KGaTe2 [C2/m]
functional: DFT (r2SCAN)
average volume per atom: 31 Å^3/atom